Computed values

When lithium substituting for cadmium in CdCu2GeTeS3 (space group Cm) is calculated with HSE06 hybrid DFT, the trap level E_t − E_v (0/-) is 0.05 eV and the trap depth E_c − E_t (0/-) is 1.15 eV.
When Sn4AlPt15 (space group P4/mmm) is calculated with r2SCAN meta-GGA, the volume-normalized absorption cross section of a small nanosphere in water (400–700 nm) is 9.6 μm²/μm³ and the volume-normalized absorption cross section of a small nanosphere in water (700–1350 nm) is 2.1 μm²/μm³.
We ran r2SCAN meta-GGA on PbRuTeO6 (space group P312) (-1% biaxial strain in the (0001) plane) and found that its cell volume per atom is 14.1 Å³ per atom.
When Sc2GeI2 (space group R-3m) is calculated with r2SCAN+rVV10 shifted to the HSE06 gap, the ordinary refractive index at 589 nm is 1.70 and the index of refraction along c at a wavelength of 589 nm is 3.50.
We ran r2SCAN meta-GGA on Zr5CN4 (space group R-3m) and found that its cell volume per atom is 12.3 Å³ per atom.
We ran r2SCAN+rVV10 on ordered MgTe0.8S0.2 (space group P3m1) and found that its theoretical minimum direct band gap is 2.16 eV and its theoretical energy gap including spin-orbit interaction is 1.90 eV.
We ran r2SCAN+rVV10 on Fm-3m CoSi2(111) on Fm-3m BaO(100) (remark: this method failed a lab check: work of separation) and found that its work of separation per unit area is 1.01 J/m^2.
We ran DD-r2SCANH with spin-orbit coupling on Ca3Sr2Si2N6 (space group C2/m) and found that its theoretical E_g is 3.83 eV.
We ran r2SCAN+rVV10 on Pm-3m HfRu(110) on P21/m Bi2In4S9(001) and found that its d_min (film–substrate) is 2.36 Å and its interface dipole Δ is -0.01 eV.
We ran r2SCAN meta-GGA on Bi2PdRuZr2 (space group I-42d) and found that its maximum thickness-shear-mode (TSM) coupling coefficient k² is 4.0 %, its largest thin-film piezoelectric coefficient e_31,f is 0.96 C/m2 and its maximum energy harvesting figure of merit is 3.6 GPa.
We ran r2SCAN+rVV10 on Ba2CaPd3Bi4 (space group P-4m2) and found that its d_NN(Pd–Bi) is 2.77 Å, its d_NN(Ca–Bi) is 3.04 Å and its d_NN(Ba–Bi) is 3.67 Å.
We ran HSE06 + SOC on n-type carriers in Ca3Sr3As4P2 (space group P-62m) and found that its (S²σ/τ)_max at T = 300 K is 11 ×10¹⁰ W/(m K² s), its (S²σ/τ)_max at T = 600 K is 38 ×10¹⁰ W/(m K² s) and its (S²σ/τ)_max at T = 900 K is 73 ×10¹⁰ W/(m K² s).
When Mg4Y3 (space group I4/mmm) is calculated with r2SCAN meta-GGA, the yttrium 4d density of states at the Fermi energy per eV per yttrium atom is 1.32.
We ran r2SCAN meta-GGA on Ba5Ga5Sb (space group P-6m2) and found that its elastic constant C11 is 65.4 GPa, its elastic constant C12 is 19.8 GPa, its elastic constant C13 is 14.8 GPa, its elastic constant C33 is 70.9 GPa and its elastic constant C44 is 19.3 GPa.
When InBPAs (space group Pmm2) is calculated with PBEsol+D3(BJ) (remark: doubtful: it includes the strain energy of another functional's geometry), the formation enthalpy is 0.07 eV per atom.
When Au5K(20-21) (space group P6/mmm) is calculated with r2SCAN meta-GGA, the workfunction is 4.04 eV.
We ran HSE06 + SOC on n-type carriers in indium oxyhydroxide (space group Pmn2_1) and found that its (S²σ/τ)_max at T = 300 K is 2.2 ×10¹⁰ W/(m K² s), its (S²σ/τ)_max at T = 600 K is 6.1 ×10¹⁰ W/(m K² s) and its (S²σ/τ)_max at T = 900 K is 11 ×10¹⁰ W/(m K² s).
When Sc3PbTe6(20-1) (space group C2/m) is calculated with r2SCAN meta-GGA (remark: may be polar), the surface energy σ is 0.22 J/m^2.
When ScBiO4 (space group P2/c) is calculated with r2SCAN meta-GGA, the cell volume per atom is 12.6 Å³ per atom.
We ran DFT (PBEsol) on CuCdAlS3 (space group Cm) and found that its CBM effective mass is 0.16 m₀.
When a Cr2AlC(0001)/CsAu(110) stack is calculated with r2SCAN+rVV10 (remark: this method failed a lab check: work of separation), the work of separation per unit area is 1.42 J/m^2.
When Cu2Ir3 (space group R-3m) is calculated with PET-OMat-S (machine-learned potential), the G_VRH is 113.9 GPa, the Young's modulus (Voigt–Reuss–Hill average) is 295.6 GPa, the elastic stiffness c11 is 465.2 GPa, the elastic stiffness c12 is 169.2 GPa, the elastic stiffness c13 is 140.6 GPa and the elastic stiffness c33 is 375.0 GPa.
We ran r2SCAN+rVV10 on ordered Rb0.2Na0.8I (space group C2/m) and found that its Rb 4p orbital occupancy per atom is 6.0, its centroid of the occupied Rb 4p PDOS (E_VBM = 0) is -9.48 eV, its I 5p orbital occupancy per atom is 5.7 and its centroid of the occupied I 5p PDOS (E_VBM = 0) is -0.86 eV.
We ran r2SCAN+rVV10 on CsPdUS3 (space group Cmcm) and found that its electron DOS mass m_de is 13 m₀, its effective density of states in the conduction band at 300 K is 1.2e+21 cm⁻³, its energy separation to the next conduction band of the same spin is 0.00 eV, its m_h* is 2.2 m₀, its density-of-states mass m_d* for holes is 6.2 m₀ and its effective density of states in the valence band at 300 K is 3.8e+20 cm⁻³.